Calculated properties

When K2Pd3Se4 [Fddd] (at 300 K) is calculated with r²SCAN+rVV10, the κL ∥ a (within one 100 nm grain) is 1.3 W m⁻¹ K⁻¹, the grain-interior phonon thermal conductivity parallel to b at 100 nm grain size is 1.3 W m⁻¹ K⁻¹ and the κL along c in a single 100 nm grain is 0.33 W m⁻¹ K⁻¹. We ran r²SCAN+U on F6FeSn [P-1] (T = 300 K) and found that its κL ∥ a (within one 100 nm grain) is 3.0 W m⁻¹ K⁻¹, its grain-interior phonon thermal conductivity parallel to b at 100 nm grain size is 3.1 W m⁻¹ K⁻¹ and its κL along c in a single 100 nm grain is 3.7 W m⁻¹ K⁻¹.